Calculated properties

Compound	Symmetry	System	Method	Remark	Result
orthorhombic Mo2Ti4Si5	Ibam	-	r²SCAN	-	Ti 3d orbital occupancy per atom 3.0; centroid of the occupied Ti 3d PDOS (E_F = 0) -1.94 eV; Mo 4d orbital occupancy per atom 5.6; centroid of the occupied Mo 4d PDOS (E_F = 0) -2.75 eV; Si 3p orbital occupancy per atom 2.9; centroid of the occupied Si 3p PDOS (E_F = 0) -3.68 eV
monoclinic SbXeF7	P21/c	-	r2SCAN+rVV10	-	V_zz(Sb) 9.16 ×10²¹ V/m²; (V_xx − V_yy)/V_zz at the Sb site 0.14; magnitude of e²qQ/h at the Sb site 120 MHz; max. NQR freq. (Sb) 35.9 MHz; V_zz(Xe) 257 ×10²¹ V/m²; (V_xx − V_yy)/V_zz at the Xe site 0.02
monolayer α-In2Se3 (octahedral In down) on 1T-TaSe2	-	-	r2SCAN+rVV10	-	W_ad (unrelaxed) 0.276 J/m²; interfacial spacing 3.37 Å; contact work function 4.83 eV; change in vacuum level upon adsorption of the 2D material -0.856 eV
rhombohedral CdCaO2	R-3m	-	HSE06	-	V/N 13.3 Å3/atom
tetragonal SnAl2Ti5	I4/mmm	-	r²SCAN	-	Sn 5p orbital occupancy per atom 3.2; centroid of the occupied Sn 5p PDOS (E_F = 0) -3.16 eV
CeRuB2	Pnma	-	r²SCAN	-	ω_p 0.99 eV; r.m.s. Fermi speed 1.60 ×10⁵ m/s; ρ·λ 89.0 ×10⁻¹⁶ Ω m²; lowest plasma frequency ω_p 0.73 eV; largest intraband plasma frequency 1.36 eV; ρ_0λ along the best axis 51.3 ×10⁻¹⁶ Ω m²
amorphous Te0.72Ge0.18Se0.1	-	-	r2SCAN+rVV10	a learned potential made the glass	static dielectric constant 39.8
ThCr2Si2-type Co2BaAs2	I4/mmm	-	r²SCAN	-	Ba 5p orbital occupancy per atom 6.0; centroid of the occupied Ba 5p PDOS (E_F = 0) -14.05 eV; Co 3d orbital occupancy per atom 7.9; centroid of the occupied Co 3d PDOS (E_F = 0) -2.17 eV; As 4s orbital occupancy per atom 1.7; centroid of the occupied As 4s PDOS (E_F = 0) -11.68 eV
orthorhombic AuBiSe	Pca21	-	r2SCAN+D4	-	V/N 27.3 Å3/atom
CaPt4Ga2	I4/mmm	-	r²SCAN	-	total magnetic moment per atom 0.00 μB per atom
rhombohedral AlSiSe	R-3m	at 600 kelvin	r2SCAN+rVV10	-	median group velocity of heat-carrying phonons along the direction of highest thermal conductivity 2.5 km s⁻¹; median phonon lifetime (heat-carrying modes, κ_max direction) 16 ps
tetragonal CrMo4Nb5	P4/mmm	-	r²SCAN	-	mean Nb Bader volume 15.3 Å³; mean Mo Bader volume 18.1 Å³; mean Cr Bader volume 14.6 Å³
tetragonal PtMn2MoN	P4/mmm	-	r2SCAN+SOC	-	MAE per unit volume 4.81 MJ/m³; anisotropy energy E_ani 0.97 meV per magnetic atom
Li2CaTiO4	I-42m	-	r²SCAN	-	electron effective mass in the ab plane 5.8 m0; electron m* (∥ c) 3.3 m0
Mo3C2	Fddd	-	r²SCAN	-	density 8.96 g/cm3; energy relative to competing phases 102 meV/atom; cohesive energy 6.46 eV per atom; density of states at the Fermi level 0.50 per eV per atom
tetragonal RhUGeO	P4/nmm	-	r²SCAN	-	U magnetic moment 2.04 Bohr magnetons; Rh magnetic moment 0.05 Bohr magnetons; O magnetic moment -0.06 Bohr magnetons
tetragonal RuNb6Ta	I4/mmm	-	r²SCAN	-	unscreened Drude plasma frequency ħω_p 6.19 eV; smallest principal Drude plasma energy ħω_p 5.02 eV; position of the lowest plasmon resonance 11.60 eV; −ε′/ε″ (633 nm) 0.23; solar absorptance of an opaque sample 31 %; visible light transmittance of a 10 nm film 15 %
triclinic CrMgSF5	P1	-	r2SCAN+U	-	mean Mg Bader volume 5.1 Å³; mean Cr Bader volume 8.4 Å³; mean S Bader volume 32.4 Å³; mean F Bader volume 17.0 Å³
Si2GeSn	Cm	-0.5% uniaxial strain along [010]	HSE12s	-	theoretical smallest direct gap 0.571 eV
monoclinic Au2PtIrLa4	P2/m	(111) facet, top layer Au2PtIrLa4, then Au2PtIrLa4	r²SCAN	-	surface energy per unit area 0.68 J/m²
trigonal MoNi2S2Se4	P3m1	at the lattice parameters of V2MoS2Se4	rVV10	-	reflectance R at λ = 589 nm 39.32 %; index of refraction at 589 nm 3.305; imaginary refractive index (589 nm) 1.804; index of refraction at 193 nm 1.545; imaginary refractive index (193 nm) 1.329
tetragonal FeCuSr2O3S	P4/nmm	at 300 kelvin	r²SCAN	-	phonon frequency below which 50% of the heat is carried for a grain size of 100 nm 114 cm⁻¹; phonon frequency below which 90% of the heat is carried for a grain size of 100 nm 416 cm⁻¹
monoclinic SnScF5	C2/c	-	r²SCAN	-	mean Sc Bader volume 8.2 Å³; mean Sn Bader volume 23.7 Å³; mean F Bader volume 16.2 Å³
orthorhombic Zn3CdSe4	Amm2	antisite Zn on the Cd sublattice, defect formation energy minimized over growth conditions	r2SCAN+rVV10 with HSE06 band edges	Its formation energy is below zero at every Fermi level, so either the crystal takes up this defect in bulk, or a competing phase that would limit it isn't listed	formation energy (E_F = E_g/2) -0.19 eV